DFT results

crystal & space group & theory & Voigt–Reuss–Hill shear modulus [GPa] & Hill-averaged Young's modulus [GPa] & single-crystal elastic constant C11 [GPa] & single-crystal elastic constant C12 [GPa] & single-crystal elastic constant C13 [GPa] & single-crystal elastic constant C33 [GPa] \\
\hline
Pb2Sn2MgS5 & R3m & MACE-MPA-0 (machine-learned potential) & 22.84 & 60.12 & 77.21 & 37.11 & 44.92 & 85.13 \\